compound	symmetry	system	method	remark	result
InSbS$_{3}$	Pnma, orthorhombic	In$_{i}$ defect	r2SCAN+rVV10 with HSE06 band edges	further charges may be stable	(3+/+) thermodynamic transition level above the valence band edge 1.38 eV; (3+/+) thermodynamic transition level below the conduction band edge 0.75 eV
MgSc$_{2}$P$_{2}$	P4/mbm, tetragonal	-	r2SCAN	-	avg. Im ε$_{inter}$ for λ from 800 to 2500 nm 17
GaBaGeH	P3m1, trigonal	CB electrons	HSE06 + spin-orbit coupling	-	thermopower at 300 K for a doping level of 1e+18 cm⁻³ -344 uV/K; thermopower at 300 K for a doping level of 1e+19 cm⁻³ -222 uV/K; thermopower at 300 K for a doping level of 1e+20 cm⁻³ -116 uV/K; thermopower at 300 K for a doping level of 1e+21 cm⁻³ -29 uV/K
VH2	I4/mmm	-	r2SCAN	-	reflectance (λ = 450 nm) 45 %; reflectance (λ = 550 nm) 51 %; reflectance (λ = 633 nm) 52 %; reflectance (λ = 650 nm) 53 %
ordered BaTe$_{0.2}$S$_{0.8}$	P6$_{3}$/mmc, hexagonal	-	the RPA on formation and cohesion (on r2SCAN's orbitals)	-	E$_{coh}$ (RPA) 4.55 eV per atom; E$_{f}$ (RPA) -2.34 eV per atom
Al$_{2}$GaSc$_{3}$	P4/mmm, tetragonal	-	r2SCAN	-	magnitude of C$_{Q}$(Al) 0.255 MHz; maximum aluminum nuclear quadrupole resonance (NQR) frequency 0.077 MHz
PuCuRbBr$_{6}$	C2/c, monoclinic	-	r2SCAN+U+rVV10	-	computed E$_{g}$ 0.00 eV
TmPS	Pnma	at 300 K	r2SCAN	-	κ-weighted median phonon group velocity for transport along the most conductive direction 1.8 km/s; κ-weighted median phonon lifetime for transport along the most conductive direction 12 ps
GaRu$_{2}$Sc$_{8}$	Imm2, orthorhombic	-	r2SCAN	-	ε″ (interband, 3 eV) 16; ε″ (interband, 5 eV) 6.6
ordered Mg$_{0.25}$Zn$_{0.75}$O	Pmn2$_{1}$, orthorhombic	holes	HSE06 + spin-orbit coupling	-	(S²σ/τ)_max at T = 300 K 17 ×10¹⁰ W/(m K² s); (S²σ/τ)_max at T = 600 K 40 ×10¹⁰ W/(m K² s); (S²σ/τ)_max at T = 900 K 55 ×10¹⁰ W/(m K² s)
TiO2(B)	C2/m	at 600 K	r2SCAN	-	lattice contribution to the thermal conductivity along a within one grain of size 100 nm 3.2 W m-1 K-1; phonon thermal conductivity in the b direction inside one 100 nm grain 4.5 W m-1 K-1; grain-interior phonon thermal conductivity parallel to c at 100 nm grain size 3.2 W m-1 K-1
La2PuO6	Immm	-	r2SCAN	-	magnitude of the Pu spin magnetic moment with spin-orbit coupling 1.97 μB; total m$_{s}$ (with SOC) 1.90 μB per formula unit